Computed values

* amorphous La-doped HfO2 (10 cation % La): r²SCAN with HSE06's shift (remark: a learned potential made the glass) theoretical band gap energy by the Tauc method 5.558 eV, n(633 nm) 2.078